Formula	Space group	Functional	Remark	Total magnetization per formula unit [μB]
As1 Co1	P6<sub>3</sub>mc	DFT (PBEsol)	-	0.29
CsGe3VO9	P-6c2	PBE+U	-	0.00
In1 Sb1	-	r2SCAN+rVV10	-	0.00
F3 Tl1 Zn1	Pm-3m	HSE06 hybrid DFT	-	0.00
Co3Au3O8	R32	DFT (PBEsol)	another spin order may be lower	4.44
Ba1 Sn2	P6<sub>3</sub>mc	r2SCAN meta-GGA	-	0.00
minrecordite (CaZn(CO<sub>3</sub>)<sub>2</sub>)	-	r2SCAN meta-GGA	-	0.00
Co1 Ge4 Pt3	Pm	r2SCAN meta-GGA	-	0.00
Ba2 O7 V2	P-1	HSE06 hybrid DFT	-	0.00
Hg3S2	P-1	HSE06+D3	-	0.00
Cs2 F6 Ti1	Fm-3m	r2SCAN+rVV10	-	0.00
LaIn5(BO3)6	P-3	r2SCAN meta-GGA	-	0.00
Cu1 F3	C2/m	rVV10	other calculations of this phase find no net moment	2.0
Fe3 N2	Pnma	HSE06 hybrid DFT	-	9.82
Fe3 O8 Sr3	C2/m	r2SCAN+U+rVV10	-	4.00
Ba1 Ca1 N1	P-3m1	vdW-DF3-opt2	-	0.00
rutile SnO<sub>2</sub>	-	r2SCAN meta-GGA	-	0.00
Ni6 Pd1 Pt3	Pm	DFT (PBEsol)	another spin order may be lower	5.31
Hf5MoN6	C2/m	DFT (PBEsol)	-	0.00
B2 Co1 Fe1	Amm2	DFT-LDA	other calculations of this phase find no net moment	0.56
NiMn3O8	P4332	r2SCAN+U	the magnetic order is undecided	9.0
Al3 B1 C1	R3m	r2SCAN meta-GGA	-	0.00
BaSrZn2O4	Amm2	r2SCAN meta-GGA	-	0.00
Bi9 Ca4 Cd1 O30 Sb1	P312	r2SCAN+rVV10	-	0.00
Cu1 Rh2 S2 Se2	F-43m	r2SCAN meta-GGA	-	0.00
C14 Laves phase ThMn<sub>2</sub>	P6<sub>3</sub>/mmc	r2SCAN meta-GGA	-	0.15
O1 Sb2 Sr1 Ti2	P4/mmm	r2SCAN meta-GGA	-	0.00
Ni2 O4 Zn1	I4<sub>1</sub>/a	r2SCAN+U	-	2.00
Cu1 F7 Os1	Imma	r2SCAN+U	-	0.00
Fe4CoPt3B4	Amm2	DFT (PBEsol)	another spin order may be lower	9.83
C4 Fe1 Sc3	Immm	DFT (PBE)	-	0.00
NaOH	Pnma	r2SCAN meta-GGA	-	0.00